DFT results

## Al8Ti (I4/mmm, tetragonal)
r2SCAN results
remark: metallic, and in good metals electrons carry most of the heat
B/G ratio: 4.31
longitudinal speed of sound: 6.48 km/s
transverse sound velocity: 2.73 km/s
average sound velocity: 3.08 km/s
Θ_D: 365 K
κ_ph,min: 1.0 W/mK

## α-nitrogen (N), -1.2% uniaxial strain along [110]
HSE06+D3(BJ) results
CBM effective mass: 1.52 mₑ

## Ba3MnO9Ta2 (P-3m1, trigonal)
r2SCAN+U results
O c-axis RMS displacement at 298 K: 0.090 angstrom
rms displacement of O perpendicular to c at 298 K: 0.090 angstrom

## ZnSc2O4 (Fd-3m)
r2SCAN results
mean atomic volume: 11.9 Å^3/atom